First-principles data

1. ordered BaZr0.5Ti0.5O3 (space group P4mm): GGA-PBEsol volume of the conventional unit cell (10 atoms) 136.5 Å³
2. Fe4IrRhSi2 (space group P-4m2): r2SCAN meta-GGA volume of the conventional unit cell (Z = 1) 96.72 Å³
3. V3Ni3As2 (space group C2): GGA-PBE volume of the conventional unit cell 419.2 Å³, number of formula units Z 4, volume per atom 13.10 Å³
4. BaMgPd2Zn2 (space group P-3m1): r2SCAN+SOC volume of the conventional unit cell (Z = 1) 128.9 Å³
5. GeSi3O8 (space group P3): GGA-PBE volume of the conventional unit cell 199.9 Å³, number of formula units Z 1
6. Ba2TcO4 (space group I4/mmm): r2SCAN meta-GGA volume of the conventional unit cell 212.6 Å³, number of atoms in the cell 14
7. RbTlCO3 (space group C2/m): r2SCAN meta-GGA volume of the conventional unit cell (Z = 4) 473.5 Å³
8. YFeC2 (space group Amm2): HSE06 hybrid DFT (remark: doubtful) volume of the conventional unit cell 100.0 Å³, number of formula units Z 2, volume per atom 12.50 Å³
9. InSc5N6 (space group Cm): GGA-PBEsol volume of the conventional unit cell (Z = 2) 320.5 Å³
10. Cu4Ge (space group I4/m): r2SCAN meta-GGA volume of the conventional unit cell 121.5 Å³, number of atoms in the cell 10
11. Co2Pd2Ni (space group I4mm): PET-OMat-S (machine-learned potential) volume of the conventional unit cell 127.0 Å³, number of atoms in the cell 10
12. LiNiGa2 (space group Fm-3m): vdW-DF2 volume of the conventional unit cell 235.8 Å³, number of formula units Z 4
13. KVN2 (space group Fd-3m): SG4 volume of the conventional unit cell 552.3 Å³, number of formula units Z 8
14. NaZnAl2N3 (space group P63/mmc): r2SCAN meta-GGA volume of the conventional unit cell 174.3 Å³, number of formula units Z 2, volume per atom 12.45 Å³
15. thallium bismuth ditelluride (TlBiTe2) (space group R3m): DFT-LDA volume of the conventional unit cell (hexagonal axes, Z = 3) 403.3 Å³
16. C4H5N3O5 (space group P-1): HSE06+D3(BJ) volume of the conventional unit cell (34 atoms) 336.9 Å³